Task: estimate the r²SCAN result for Rh4CaSr2Sb3 in P-4m2.
Answer: energy above the convex hull 23 meV/atom, energy of cohesion 4.29 eV/atom, total density of states (TDOS) at E_F 0.65 per eV per atom, bare electronic specific heat coefficient γ 15.4 mJ/(mol K²), mass per unit volume 7.37 g cm⁻³ and E_form (SOC) -0.777 eV/atom